{"compound": "Mo2Pt9Zn", "space_group": "P4/mmm", "method": "DFT-r2SCAN", "bulk modulus [GPa]": 258}
{"compound": "K3CuF6", "space_group": "P21/c", "method": "DFT-r2SCAN", "energy of formation [eV per atom]": -2.57}
{"compound": "TiMn", "space_group": "Pm-3m", "method": "DFT-r2SCAN", "interband ε2 (3 eV)": 20, "interband ε2 (5 eV)": 10}
{"compound": "CaLaSn4", "space_group": "F-43m", "method": "DFT (LDA)", "volume [Å³ per atom]": 27.1}